Simulation summary

With PBE, we obtain for LiScN2Br2 in P21/c a conventional cell volume of 287.0 Å³ and a number of formula units Z of 2.

Calculations on Na3Y8Ir9 in P4/mmm with r2SCAN+rVV10 yield a unit cell volume (Z = 1) of 418.0 Å³.

With r2SCAN, we obtain for Li8Ga2As2S3 in P-3m1 a volume of the unit cell of 254.5 Å³, a number of formula units Z of 1 and a volume per atom of 16.97 Å³.

With PBE+D3(BJ), we obtain for Pt2 S2 Se1 Te1 in No. 156 a cell volume (6 atoms) of 116.3 Å³.